{"compound": "rock-salt beryllia", "method": "DFT-LDA", "conventional cell volume (Z = 4) [Å³]": 46.67, "volume per atom [Å³]": 5.833}
{"compound": "CdSiCS", "space_group": "P3m1, trigonal", "method": "DFT (PBE)", "conventional cell volume (Z = 1) [Å³]": 63.82}
{"compound": "C13H15ClN2O4", "space_group": "P-1, triclinic", "method": "r2SCAN+rVV10", "conventional cell volume [Å³]": 642.6, "number of formula units Z": 2, "volume per atom [Å³]": 9.180}
{"compound": "Li3Al2", "space_group": "R-3m, rhombohedral", "method": "RPBE", "conventional cell volume (hexagonal axes) [Å³]": 250.9, "number of formula units Z": 3}